Computed values

Calculations on CaMgSnO4 in Imma with r²SCAN yield a band gap pressure coefficient of 37.0 meV/GPa, a theoretical bandgap volume deformation potential α$_V$ of -4.78 eV, a theoretical direct-gap volume deformation potential a$_V$ of -4.97 eV and a bulk modulus of 129 GPa.
With r²SCAN, we obtain for tetragonal BaRh₂Sn₂Sr in No. 99 a net spin moment of 0.06 μ_B/atom.
With r2SCAN+rVV10, we obtain for the Ge$_2$Sb$_2$Te$_5$(0001)/GdVO$_4$(100) interface a work of separation of 0.33 J m-2, a smallest cross-interface atomic separation of 3.10 Å and an interfacial dipole of -0.18 eV.
Calculations on SrCuScTe$_2$Se in Cmcm, no. 63 with r2SCAN+rVV10 yield a m$_e$* (DOS) of 0.61 m₀, an effective density of states for electrons at room temperature of 1.2e+19 per cm³, an energy separation to the next conduction band of 0.27 eV, a hole effective mass of 0.42 m₀, a m$_{dh}$* of 0.52 m₀ and an effective density of states in the valence band at room temperature of 9.3e+18 per cm³.
Calculations on a Ga antisite on the Al site (GaAl) in ordered Ga$_{0.875}$Al$_{0.125}$P in F$\bar{4}$3m, no. 216 (at the allowed chemical potentials that minimize its formation energy) with r2SCAN with HSE06 band edges yield a formation energy ΔE$_f$ with the Fermi level at the center of the bandgap of -0.01 eV.
Calculations on In4Br7 in R-3m with HSE yield a theoretical E$_g$^dir of 3.11 eV and a theoretical SOC-corrected band gap of 2.93 eV.
Calculations on Cs$_2$TiS$_3$ in Cmcm, no. 63 with HSE yield a theoretical energy gap of 2.29 eV.
With r²SCAN, we obtain for Ti$_3$CrB$_4$ in Pmmm, no. 47 (remark: metallic, and in good metals electrons carry most of the heat) a K/μ of 1.06, a speed of longitudinal sound waves of 9.92 km/s, a transverse sound velocity of 6.41 km/s, an average sound velocity of 7.03 km/s, a Debye temperature (Θ$_D$) of 971 K and a minimum phonon thermal conductivity of 2.7 W m⁻¹ K⁻¹.
With HSE, we obtain for X2-Lu$_2$SiO$_5$ (10$\bar{1}$) (outermost layer O, subsurface O and Lu, from the bulk band edges) a surface IP of 8.34 eV.
Calculations on Ti$_3$Pt$_2$Ga$_4$ in C2/m, no. 12 with r²SCAN yield a Ti 3d PDOS at E$_F$ (states/eV/Ti atom) of 0.73, a Pt 5d PDOS at E$_F$ (states/eV/Pt atom) of 0.17, a Ga 4s PDOS at E$_F$ (states/eV/Ga atom) of 0.013 and a Ga 4p PDOS at E$_F$ (states/eV/Ga atom) of 0.094.
Calculations on Zn$_3$Si$_7$P$_6$ in P$\bar{4}$2m, no. 111 with LAK yield a theoretical energy gap of 1.37 eV.
With r2SCAN+U, we obtain for AgCoO$_2$ in P6$_3$/mmc, no. 194 an ω$_{max}$ of 711 1/cm, a highest longitudinal-optic mode frequency at the Brillouin zone centre of 711 1/cm, a DOS-weighted average phonon frequency ω$_{av}$ of 389 1/cm, a Θ$_D$ from the first moment of the phonon DOS of 747 K, a max. phononic bandgap width of 36 1/cm and an energy of zero-point lattice vibrations of 72.4 meV atom⁻¹.
With N12, we obtain for BeSe$_2$ in Pa$\bar{3}$, no. 205 a lowest q = 0 optical phonon frequency ν$_{opt}$ (minus sign if imaginary) of 122.3 1/cm and an optical anisotropy Δn (n$_e$ − n$_o$) of 0.000.
With r2SCAN+rVV10 with HSE06 band edges, we obtain for N on the S site (NS) in MgPSeS$_2$ in C2/m, no. 12 (at the allowed chemical potentials that minimize its formation energy) (remark: further charges may be stable) a defect formation energy of the +1 charge state for E$_F$ at the valence band edge of 1.81 eV, a defect formation energy of the 0 charge state for E$_F$ at the valence band edge of 2.58 eV and a defect formation energy of the -1 charge state for E$_F$ at the valence band edge of 3.31 eV.
With r²SCAN, we obtain for Sn on the Si site (SnSi) in Hf$_{16.67}$O$_{66.67}$Si$_{16.67}$ glass (site-averaged) (remark: the same calculation in HSE06 failed its lab check; a learned potential made the glass) a (+/0) thermodynamic transition level above the valence band edge of -0.10 eV, a (0/-) thermodynamic transition level above the valence band edge of 3.20 eV, a (-/2-) thermodynamic transition level above the valence band edge of 2.54 eV and a (0/2-) thermodynamic transition level above the valence band edge of 2.87 eV.
Calculations on LaMoN$_2$ in R$\bar{3}$m, no. 166 with GGA-PBEsol yield a density of 8.653 g/cm^3, a mean NN distance of 2.254 Å, a lattice parameter along the a axis of 3.223 Å, a c-axis length of 16.82 Å and a ⟨d$_{NN}$⟩ (La site, 12-fold coordination) of 2.870 Å.